Calculated properties

CrSiS3 [R-3] by r2SCAN+rVV10 => volume 18.9 Å³/atom